Calculated properties

formula	space group	method	result
hexagonal Sc₂AsP	P6₃/mmc	DFT (r2SCAN)	energy above hull (E_hull) 37 meV per atom; cohesive energy 5.18 eV atom⁻¹; DOS at the Fermi level 0.12 per eV per atom; bare Sommerfeld coefficient 1.16 mJ/(mol K²); crystal density 4.08 g/cm3
tetragonal Pt₅ZrSb	P4/mmm	DFT (r2SCAN)	energy above hull (E_hull) 12 meV per atom; cohesive energy 6.01 eV atom⁻¹; DOS at the Fermi level 0.45 per eV per atom; bare Sommerfeld coefficient 7.42 mJ/(mol K²); crystal density 15.91 g/cm3; energy of formation including the spin-orbit interaction -0.727 eV atom⁻¹
monoclinic NiMoFe₂Ta₂	C2/m	PBEsol+DMFT	Sommerfeld constant 22.242 mJ/(mol K²)
orthorhombic CdAg₂SiS₄	Pmn2₁	DFT (r2SCAN)	bulk modulus of elasticity at 0 K 59 GPa; bulk modulus of elasticity at 300 K 58 GPa; heat capacity at constant pressure (T = 300 K) 180.0 J/(mol K); specific heat (300 K) 0.371 J g⁻¹ K⁻¹
tetragonal CuRu₄Y₅	P4/mmm	DFT (r2SCAN)	energy above hull (E_hull) 20 meV per atom; cohesive energy 5.28 eV atom⁻¹; DOS at the Fermi level 0.51 per eV per atom; bare Sommerfeld coefficient 12.1 mJ/(mol K²); crystal density 7.64 g/cm3
orthorhombic CuIrRhHf	Pmmm	DFT (r2SCAN)	energy above hull (E_hull) 25 meV per atom; cohesive energy 6.37 eV atom⁻¹; DOS at the Fermi level 0.90 per eV per atom; bare Sommerfeld coefficient 8.44 mJ/(mol K²); crystal density 15.15 g/cm3; energy of formation including the spin-orbit interaction -0.665 eV atom⁻¹
tetragonal Rh₃CuCo₄Hf₈	I4/mmm	PBEsol+DMFT	Sommerfeld constant 43.84 mJ/(mol K²)
MnIrZn2	Fm-3m	DFT (r2SCAN)	energy above hull (E_hull) 0.0 meV per atom; cohesive energy 3.64 eV atom⁻¹; DOS at the Fermi level 0.25 per eV per atom; bare Sommerfeld coefficient 2.40 mJ/(mol K²); crystal density 11.45 g/cm3; energy of formation including the spin-orbit interaction -0.308 eV atom⁻¹